With DFT-PBEsol, we obtain for InIrFeTi [F-43m] a conventional cell volume (Z = 4) of 232.0 Å³.

With r²SCAN+rVV10, we obtain for InY4Te2Se [P2/m] a conventional cell volume (8 atoms) of 223.9 Å³.

With r²SCAN+SOC, we obtain for Pd2InGa [Cmmm] a conventional cell volume (8 atoms) of 127.9 Å³ and a volume per atom of 15.99 Å³.

Calculations on TaNb2WTe8 [Imm2] with rVV10 yield a conventional cell volume of 659.2 Å³ and a number of atoms in the cell of 24.

Calculations on Li2ScGaS4 [I-4] with AM05 yield a conventional cell volume (16 atoms) of 347.1 Å³.

Calculations on CrBr2 [P42/mnm] with PET-OMat-S+D3(BJ) (machine-learned potential) yield a conventional cell volume (Z = 2) of 153.9 Å³.

Calculations on Ba2ZnWO6 [Fm-3m] with AM05 yield a conventional cell volume (40 atoms) of 531.2 Å³.

With DFT-r2SCAN, we obtain for LaMg6Cu6 [Immm] a conventional cell volume of 444.1 Å³ and a number of atoms in the cell of 26.